Computed values

compound; measured; functional; remark; result
Fd-3m NdPt2(111) on Pm-3m ScPt3(111); -; r2SCAN+rVV10; -; "separation work 3.73 J m⁻²; shortest interatomic distance across the interface 2.70 Å; ΔΦ (film relative to the substrate) -1.00 eV"
Ag(001)/SiO₂(110) (rutile structure) interface; Ag on SiO2: work of adhesion = 0.174 J/m² (1373 K, liquid metal, in He-5%H2, sessile drop); r2SCAN+rVV10; this method failed a lab check: a work of adhesion's change between two substrates; "ideal work of separation (W_sep) 0.820 J m⁻²; effective work of adhesion min(W_sep, 2γ_metal) 0.816 J m⁻²; wetting angle 112 deg"
Nb₃B₄(001) [Immm]/Mg(0001) [P6₃/mmc]; -; r2SCAN+rVV10; -; "separation work 2.71 J m⁻²; shortest interatomic distance across the interface 2.77 Å; ΔΦ (film relative to the substrate) 0.199 eV"
Sb₂Te₃(0001) [R3̄m]/KAs(010) [P2₁2₁2₁]; -; r2SCAN+rVV10; -; "separation work 0.320 J m⁻²; shortest interatomic distance across the interface 3.31 Å; interface dipole barrier 2.20 eV"
TiAl₃(112) [I4/mmm]/GaN(112̄0) [P6₃mc]; -; r2SCAN+rVV10; this method failed a lab check: work of separation; separation work 2.68 J m⁻²
C2/c Pd5B2(11-1) on P63/mmc TaS2(0001); -; r2SCAN+rVV10; -; "separation work 1.42 J m⁻²; shortest interatomic distance across the interface 2.29 Å; ΔΦ (film relative to the substrate) -1.23 eV"
YCuO₂(112̄2) [P6₃/mmc]/ZnTe(100) [F4̄3m]; -; r2SCAN+rVV10; -; "separation work 0.900 J m⁻²; shortest interatomic distance across the interface 1.99 Å; interface dipole barrier -0.734 eV"
HoTe(100) [Fm3̄m]/ZnTe(100) [F4̄3m]; -; r2SCAN+rVV10; this method failed a lab check: work of separation; separation work 0.890 J m⁻²
Sb(0001) [R3̄m]/La₂O₃(110) [Ia3̄]; -; r2SCAN+rVV10; this method failed a lab check: work of separation; separation work 0.488 J m⁻²
RbDyS₂(0001) [R3̄m]/GaAs(111)B [F4̄3m]; -; r2SCAN+rVV10; -; "separation work 0.614 J m⁻²; shortest interatomic distance across the interface 2.23 Å; interface dipole barrier -4.95 eV"
CuS₂(110) [Pa3̄]/CdTe(110) [F4̄3m]; -; r2SCAN+rVV10; this method failed a lab check: work of separation; separation work 0.40 J m⁻²
RbAlF₄(001) [P4/mbm]/TlAlF₄(001) [P4/mmm]; -; r2SCAN+rVV10; -; "separation work 0.745 J m⁻²; shortest interatomic distance across the interface 2.70 Å; interface dipole barrier -1.51 eV"
TiAl(101)/Pt₂Si(101) (ThH2 type) interface; -; r2SCAN+rVV10; this method failed its lab check; "ideal work of separation (W_sep) 3.53 J m⁻²; effective work of adhesion min(W_sep, 2γ_metal) 3.53 J m⁻²; wetting angle 44 deg"
Ti(0001) [P6₃/mmc]/YZn(111) [Pm3̄m]; -; r2SCAN+rVV10; -; "separation work 3.01 J m⁻²; shortest interatomic distance across the interface 2.71 Å; ΔΦ (film relative to the substrate) 0.941 eV"
Re(0001) on Sr-ended SrSnO3(010) (orthorhombic perovskite structure); -; r2SCAN+rVV10; this method failed a lab check: a work of adhesion's change between two substrates; "ideal work of separation (W_sep) 0.960 J m⁻²; effective work of adhesion min(W_sep, 2γ_metal) 0.962 J m⁻²; wetting angle 134 deg"
ScAl₃(111) [Pm3̄m]/SrSn₂As₂(0001) [R3̄m]; -; r2SCAN+rVV10; -; "separation work 0.898 J m⁻²; shortest interatomic distance across the interface 2.80 Å; ΔΦ (film relative to the substrate) 0.637 eV"
P42/ncm AuBr(001) on P63/mmc SrIn2P2(0001); -; r2SCAN+rVV10; -; "separation work 0.262 J m⁻²; shortest interatomic distance across the interface 2.83 Å; interface dipole barrier 0.0291 eV"
AlP(110) [F4̄3m]/Si(110) [Fd3̄m]; -; r2SCAN+rVV10; -; "separation work 2.75 J m⁻²; shortest interatomic distance across the interface 2.29 Å; interface dipole potential step -0.42 eV"
InP(100) [F4̄3m]/Pb₂ZrTiO₆(110) [I4mm] [perovskite (100)]; -; r2SCAN+rVV10; -; "separation work 1.14 J m⁻²; shortest interatomic distance across the interface 2.13 Å; interface dipole barrier 0.50 eV"
MoO₃(100) [Pnma]/Ba₃As₂O₈(011̄2) [R3̄m]; -; r2SCAN+rVV10; -; "separation work 0.345 J m⁻²; shortest interatomic distance across the interface 2.59 Å; interface dipole barrier 0.969 eV"
Ag₂SiS₃(001) [P2₁/c]/RuTe₂(100) [Pa3̄]; -; r2SCAN+rVV10; -; "separation work 0.75 J m⁻²; shortest interatomic distance across the interface 2.82 Å; interface dipole barrier 0.18 eV"
Ti₂AlN(0001) [P6₃/mmc]/K₂SO₄(001) [Pnma], coincidence cell 2; -; r2SCAN+rVV10; this method failed a lab check: work of separation; separation work 0.391 J m⁻²
Pm-3m Pd3Sn(110) on R-3c AlF3(10-14); -; r2SCAN+rVV10; this method failed a lab check: work of separation; separation work 0.53 J m⁻²
SnS₂(0001) [P3̄m1]/MgAs₄(100) [P4₁2₁2]; -; r2SCAN+rVV10; -; "separation work 0.238 J m⁻²; shortest interatomic distance across the interface 2.46 Å; interface dipole barrier 0.628 eV"
Cr₂O₃(011̄2) [R3̄c]/Ga₂O₃(011̄2) [R3̄c], coincidence cell 2; -; r2SCAN+rVV10; -; "separation work 3.60 J m⁻²; shortest interatomic distance across the interface 1.93 Å; interface dipole barrier -0.472 eV"
P63/mmc BN(0001) on Cmce P(010); -; r2SCAN+rVV10; -; "separation work 0.36 J m⁻²; shortest interatomic distance across the interface 3.43 Å; interface dipole barrier -0.23 eV"
P63/mmc PtSb(10-10) on P63/mmc WSe2(0001); -; r2SCAN+rVV10; this method failed a lab check: work of separation; separation work 0.34 J m⁻²
Al(001)/B-ended TaB₂(0001) (aluminium diboride type) interface; -; r2SCAN+rVV10; -; "ideal work of separation (W_sep) 2.43 J m⁻²; effective work of adhesion min(W_sep, 2γ_metal) 2.39 J m⁻²; wetting angle 0 deg; equilibrium interface separation deq 2.01 Å"
R3c Ag3AsS3(11-20) on P63/mmc BN(0001); -; r2SCAN+rVV10; -; "separation work 0.30 J m⁻²; shortest interatomic distance across the interface 3.10 Å; interface dipole barrier 0.39 eV"
BaSiF₆(101̄0) [R3̄m]/Sc₂O₃(100) [Ia3̄]; -; r2SCAN+rVV10; -; "separation work 0.964 J m⁻²; shortest interatomic distance across the interface 2.13 Å; interface dipole barrier 0.799 eV"
SrN₂O₆(111) [Pa3̄]/MgV₂O₆(201) [C2/m]; -; r2SCAN+rVV10; -; "separation work 0.69 J m⁻²; shortest interatomic distance across the interface 2.14 Å; interface dipole barrier -0.31 eV"
P63/mmc AuSn(10-10) on P63/mmc MoS2(0001); -; r2SCAN+rVV10; this method failed a lab check: work of separation; separation work 0.39 J m⁻²